First-principles data

| crystal | symmetry | theory | result |
|---|---|---|---|
| ordered Ga0.25Al0.75N | #215 | r²SCAN | unit cell volume 85.24 Å³; number of atoms in the cell 8 |
| BaRa3F8 | #221 | PET-MAD-S 1.6 (machine-learned potential) | volume of the conventional unit cell (12 atoms) 261.5 Å³; volume per atom 21.79 Å³ |